DFT results

| Crystal | Space group | Functional | Result |
|---|---|---|---|
| ScHfTi | Pmmn | r2SCAN meta-GGA | volume of the conventional unit cell 255.2 Å³; number of formula units Z 4 |
| In₅PN₂Sb₂ | C2/m | PET-OMat-S (machine-learned potential) | unit-cell volume 423.0 Å³; number of formula units Z 2 |
| ordered GaSb₀.₇₅P₀.₂₅ | P-43m | mBEEF | unit cell volume (8 atoms) 211.0 Å³; volume per atom 26.38 Å³ |
| ordered Ta₀.₂Nb₀.₈P | R-3m | PET-OMat-S (machine-learned potential) | unit cell volume (hexagonal axes) 495.7 Å³; number of atoms in the cell 30 |
| Pd₂CrO₆ | P-1 | r2SCAN+rVV10 | volume of the unit cell (Z = 1) 100.4 Å³; volume per atom 11.15 Å³ |
| SnGe | I-4m2 | GFN1-xTB (tight binding) | unit-cell volume 342.6 Å³; number of formula units Z 6 |
| MgZnNBr | R3m | PBE+D3(BJ) | volume of the conventional unit cell (hexagonal axes) 177.8 Å³; number of formula units Z 3 |
| CaPb₂Te₃ | C2/m | HSE06 hybrid DFT | unit-cell volume 818.4 Å³; number of formula units Z 4 |
| LaMg2Ni3 | P6/mmm | r2SCAN meta-GGA | unit-cell volume (Z = 1) 107.3 Å³ |
| NaYbS₂ | R-3m | optB88-vdW | cell volume (hexagonal axes) 265.0 Å³; number of atoms in the cell 12; volume per atom 22.08 Å³ |
| NbTe₄ (niobium tetratelluride) | P4/mcc | r2SCAN meta-GGA | cell volume 302.2 Å³; number of atoms in the cell 10 |
| ScMgAg | Pnma | r2SCAN meta-GGA | cell volume (12 atoms) 243.5 Å³ |
| HfSn₂ | Cmcm | r2SCAN meta-GGA | cell volume V 271.9 Å³; number of formula units Z 4 |
| Zn₄Ga₅Al₂ | C2/m | PET-OMat-S (machine-learned potential) | unit cell volume 387.0 Å³; number of atoms in the cell 22 |
| NdRh₂Sb₂ | P4/nmm | r2SCAN meta-GGA | unit cell volume 213.7 Å³; number of formula units Z 2 |
| CrNb₆O₄ | P4/mmm | DFT (PBEsol) | volume of the unit cell 143.2 Å³; number of atoms in the cell 11 |
| ordered PbTe₀.₅S₀.₅ | P4/mmm | DFT (PBEsol) | cell volume (4 atoms) 118.9 Å³ |
| Ga₅PAsSb₃ | R3m | r2SCAN meta-GGA | unit cell volume (hexagonal axes) 776.1 Å³; number of formula units Z 3 |
| MoW2Pt6Cu3 | Cmmm | optPBE-vdW | volume of the unit cell 357.4 Å³; number of atoms in the cell 24 |
| Se (selenium) | C2 | PET-MAD-S 1.6 (machine-learned potential) | unit cell volume (6 atoms) 187.0 Å³ |
| C15 TaV₂ | - | SevenNet-0 (machine-learned potential) | unit cell volume (Z = 8) 363.4 Å³; volume per atom 15.14 Å³ |
| Cs2LiAsI6 | P4/mmm | DFT (PBEsol) | conventional cell volume (10 atoms) 389.1 Å³ |
| In₂GaSbAs₂ | Imm2 | revPBE | cell volume V 370.9 Å³; number of formula units Z 2 |
| MoAl5 | Amm2 | SOGGA11 | unit cell volume 191.4 Å³; number of formula units Z 2 |